Calculated properties

crystal  symmetry  theory  cell volume per atom [Å³ per atom]
LaPt2GaAl  P4/nmm  DFT-r2SCAN  20